Task: estimate the r²SCAN result for Zr₈In intermetallic (I4/mmm).
Answer: Zr 4d partial density of states at the Fermi level per eV per Zr atom 0.93, In 5s partial density of states at the Fermi level per eV per In atom 0.077 and In 5p partial density of states at the Fermi level per eV per In atom 0.29

Task: estimate the MACE-MPA-0 (machine-learned potential) result for ScCo2Ga3 (Cmcm).
Answer: ΔHf -0.42 eV per atom

Task: estimate the r²SCAN with HSE06's shift result for glassy Si₂₃P₅.₃B₅O₆₆.₇ (remark: a learned potential made the glass).
Answer: calculated Tauc-plot optical bandgap 7.94 eV and RI at 633 nm 1.466

Task: estimate the GW (G₀W₀@r²SCAN) result for tungsten molybdenum selenide (W₇MoSe₁₆) (P6̄m2).
Answer: QP renormalization factor Z_VBM 0.76, quasiparticle weight at the conduction band minimum 0.76 and calculated SOC-corrected band gap 1.33 eV

Q: What does r²SCAN give for FeCo₈ intermetallic (I4/mmm)?
A: The unscreened Drude plasma frequency ħω_p is 7.15 eV, the lowest of the three principal unscreened plasma energies is 7.05 eV, the lowest plasmon excitation energy is 12.20 eV, the plasmonic figure of merit −ε′/ε″ at 633 nm is 0.40, the solar absorptance at zero transmittance is 30 % and the visible light transmission (VLT) through a 10 nm film is 21 %.

Task: estimate the r²SCAN+rVV10 result for glassy SiN₀.₃₈₉ (mass density 2.377 g cm⁻³) (remark: a learned potential made the glass; this method failed its lab check; its conductivities tend to be low).
Answer: thermal conductivity at 100 K from Allen-Feldman theory 0.417 W m-1 K-1, thermal conductivity at 150 K from Allen-Feldman theory 0.582 W m-1 K-1, thermal conductivity at 200 K from Allen-Feldman theory 0.684 W m-1 K-1, thermal conductivity at 250 K from Allen-Feldman theory 0.748 W m-1 K-1, thermal conductivity at 400 K from Allen-Feldman theory 0.840 W m-1 K-1 and thermal conductivity at 500 K from Allen-Feldman theory 0.866 W m-1 K-1

Q: What does r²SCAN with spin–orbit coupling give for holes in the valence band of barium copper sulfide (Ba₂Cu₂S₃) (C2/m) (remark: The undoped crystal's own electrons and holes change the coefficient by 10 μV/K or more up to 10¹⁸ per cm³ at 600 K and up to 10¹⁹ at 900 K, and the second set's often at heavier doping and lower temperature too. Those values, of which some even have their sign reversed, hang on the gap, and on giving electrons and holes the same relaxation time. r2SCAN usually makes a gap too narrow. HSE06 gives these bands a gap of 1.49 eV)?
A: The maximum PF/τ at 300 K is 9.6 ×10¹⁰ W/(m K² s), the maximum PF/τ at 600 K is 28 ×10¹⁰ W/(m K² s) and the maximum PF/τ at 900 K is 43 ×10¹⁰ W/(m K² s).

Task: estimate the r²SCAN result for nickel platinum silicide (Ni₂PtSi₄) (R3̄m).
Answer: D(EF) with spin-orbit interaction 0.25 per eV per atom and cohesion energy calculated with SO coupling 5.17 eV per atom

Task: estimate the r²SCAN+rVV10 result for glassy Hf–Y–Si–O–N (26.9 at.% Hf, 5.5 at.% Y, 4 at.% Si, 50.9 at.% O and 12.7 at.% N) (remark: a learned potential made the glass).
Answer: constant-volume specific heat (harmonic approximation, 500 K) 0.344 J g⁻¹ K⁻¹ and constant-volume specific heat (harmonic approximation, 600 K) 0.357 J g⁻¹ K⁻¹

Task: estimate the r²SCAN result for V₂MoAu intermetallic (P4/mmm).
Answer: D(EF) with spin-orbit interaction 0.47 per eV per atom

Task: estimate the r²SCAN result for Si₇Sn (I4̄2m) (remark: without LO-TO splitting).
Answer: maximum zone-center phonon frequency (no LO-TO splitting) 506 cm-1

Q: What does the Boltzmann equation for a metal (r²SCAN, scaled by Ziman's formula, with PBEsol's spin-orbit correction) give for calcium iridium aluminum arsenide (CaIrAl₄As₂) (R3̄m) (spin-orbit: if heavy)?
A: The ρph(77 K) from Ziman's formula (r2SCAN, with any SOC correction) is 2.77 μΩ·cm.

Q: What does r²SCAN+rVV10 give for Zn₂AsI (I4̄2d)?
A: The electron effective mass in the ab plane is 0.14 m₀ and the electron effective mass along [001] is 0.16 m₀.

Task: estimate the r²SCAN result for MgPt₂Au intermetallic (P4/mmm).
Answer: shear modulus of elasticity 63.1 GPa, elastic modulus 169 GPa, Poisson's ratio 0.34, crystallographic density Dx 16.1 g/cm³, K 176 GPa and universal anisotropy index A^U 0.72

Task: estimate the r²SCAN result for Mg₅Pd₂Ag intermetallic (Pbam).
Answer: real relative permittivity (n² − k²) at 633 nm -15 and imaginary part of the dielectric constant at a wavelength of 633 nm 14

Task: estimate the r²SCAN result for Sr₆IrAu₃ intermetallic (P2₁/c).
Answer: Bader volume averaged over Sr sites 24.1 Å³, Bader volume averaged over Ir sites 49.0 Å³ and Bader volume averaged over Au sites 50.3 Å³